DFT (r2SCAN) run on Sc₆As₅Se [P6̄m2, No. 187] finished: density = 4.84 g/cm³, energy above competing phases = 29 meV/atom, cohesive energy = 5.06 eV/atom, states at Fermi level = 0.23 per eV per atom
r²SCAN+rVV10 run on Na₂LiHgBr₅ [Cmc2₁, No. 36] finished: mean Bader charge (Na) = 0.89 e, mean Bader charge (Li) = 0.89 e, mean Bader charge (Hg) = 0.76 e, mean Bader charge (Br) = -0.69 e
DFT (r2SCAN) run on RhNi₄ [I4/mmm, No. 139], (101) slab, 10.0 Å slab finished: net magnetic moment = 0.83 μB/atom
DFT (r2SCAN) run on MgAu₂ZnGa [P3m1, No. 156] finished: interband ε2 (0.5 eV) = 7.5, interband ε2 (0.75 eV) = 13, interband ε2 (1 eV) = 11, interband ε2 (1.25 eV) = 16, interband ε2 (1.5 eV) = 23, interband ε2 (2 eV) = 25
r²SCAN+U run on Rb₂CuPu₃O₁₂ [P1̄, No. 2] finished: sizes of spin moments (with spin-orbit coupling, Cu) = 0.59 μB, net spin moment (with spin-orbit coupling) = 2.87 μB per formula unit
DFT (r2SCAN) run on PrMn₄Al₈ [I4/mmm, No. 139], (100) slab, Al-terminated, with Al and 4 Mn beneath finished: work function = 4.45 eV
r²SCAN+rVV10 run on ZrGeTeSe₃ [Cmc2₁, No. 36], temperature: 600 K finished: cubic forces at classical thermal displacements percent of harmonic = 24, four phonon percent of heat carrying phonons scattering = 8, tunnelling percent of conductivity = 4
r²SCAN + SOC run on WMo₂Te₆ [P3m1, No. 156] (remark: The undoped crystal's own electrons and holes change the coefficient by 10 μV/K or more up to 10¹⁸ per cm³ at 600 K and up to 10¹⁹ at 900 K, and the second set's often at heavier doping and lower temperature too. Those values hang on the gap, and on giving electrons and holes the same relaxation time. r2SCAN usually makes a gap too narrow. HSE06 gives these bands a gap of 0.87 eV) finished: undoped conductivity over relaxation time (a, 600 K) = 0.014 ×10¹⁸ per Ω m s, undoped conductivity over relaxation time (a, 900 K) = 0.21 ×10¹⁸ per Ω m s
DFT (r2SCAN) run on SnGe₂Si [I4̄2d, No. 122] finished: formation energy = 0.04 eV/atom
hybrid DFT (HSE06) run on Nb₂CoNi₃ [P6₃/mmc, No. 194], (101̄0) slab, 8.2 Å slab finished: density of states within about 0.2 eV of the Fermi level = 0.405 states/eV per atom, spin polarisation near the Fermi level = -6.44 %, largest spin moment on one atom = 2.030 μB
DFT (r2SCAN) run on Sc₄Rh₅Cu [P4/mmm, No. 123] finished: absorption of a small sphere in water (400 to 700 nm) = 19 μm²/μm³, absorption of a small sphere in water (700 to 1350 nm) = 5.6 μm²/μm³
DFT (r2SCAN) run on Ca₃PtZn [P2₁/c, No. 14] finished: states at the Fermi level per eV per atom of its element (Ca 3d) = 0.53, states at the Fermi level per eV per atom of its element (Pt 5d) = 0.12, states at the Fermi level per eV per atom of its element (Zn 3d) = 0.005
r²SCAN+rVV10 run on K₄Ce₃PuS₈ [R3̄m, No. 166] finished: mean electron effective mass = 16.00 m_e
DFT (r2SCAN) run on Sc₆PdIn₂ [P6̄2m, No. 189] finished: field gradient Vzz (Pd) = 17.1 ×10²¹ V/m², field gradient's asymmetry (Pd) = 0.00, quadrupole coupling size (Pd) = 273 MHz, highest NQR line (Pd) = 82.0 MHz, field gradient Vzz (In) = 18.7 ×10²¹ V/m², field gradient's asymmetry (In) = 0.00
r²SCAN+rVV10 run on film of ZnTe(110) on InGaSb₂(112) [zincblende (110)] finished: work of separation = 0.98 J/m², shortest distance across = 2.61 Å, interface dipole = 0.13 eV
r²SCAN + SOC run on BaSrPdO₃ [Imm2, No. 44] finished: valence spin splitting = 4 meV, valence spin splitting coefficient α = 0.12 eV Å, conduction spin splitting = 0.00 meV, conduction spin splitting coefficient α = 0.26 eV Å
DFT (r2SCAN) run on Sr₄RhSb [C2/c, No. 15] finished: net spin moment (with spin-orbit coupling) = 0.15 μB per formula unit
r²SCAN+rVV10 run on AgSb₃ [R3̄m, No. 166] finished: electrons per atom (filled shells, Ag 4d) = 9.8, band centre from the Fermi level (filled shells, Ag 4d) = -5.12 eV, electrons per atom (filled shells, Sb 5s) = 1.8, band centre from the Fermi level (filled shells, Sb 5s) = -9.19 eV, electrons per atom (filled shells, Sb 5p) = 3.3, band centre from the Fermi level (filled shells, Sb 5p) = -3.12 eV
r²SCAN+U run on iron(II) selenate [Pmn2₁, No. 31] finished: mean Bader charge (Fe) = 1.57 e, mean Bader charge (Se) = 2.97 e, mean Bader charge (O) = -1.13 e
DFT (r2SCAN) run on Cu₂CdGeSe₃S [Cm, No. 8], temperature: 300 K finished: cubic forces at classical thermal displacements percent of harmonic = 22, four phonon percent of heat carrying phonons scattering = 14, tunnelling percent of conductivity = 3
DFT (r2SCAN) run on Ir₅In₂Sn₅ [I4mm, No. 107] finished: reflectance (450 nm) = 45 %, reflectance (550 nm) = 44 %, reflectance (633 nm) = 44 %, reflectance (650 nm) = 44 %
SevenNet-0 (machine-learned potential) run on barium fluorosilicate [Fm3̄m, No. 225] finished: bulk modulus = 39 GPa
WC run on GeSiS₂Se₂ [C2, No. 5] finished: theoretical band gap = 1.73 eV
DFT (r2SCAN) run on Sc₃Sn [P6₃/mmc, No. 194] finished: interband ε2 (3 eV) = 9.2, interband ε2 (5 eV) = 9.2